{"formula": "Zn6SeTe5", "sg": "No. 146", "xc": "DFT-HSE06", "theoretical direct band gap [eV]": 2.042, "hole effective mass (harmonic mean over directions) [mₑ]": 0.298}